Simulation summary

Li3AgO2 (space group Iba2) was studied in DD-r2SCANH with spin-orbit coupling, where its excess of the smallest direct bandgap over the fundamental bandgap at the DD-r2SCANH level equals 0.34 eV.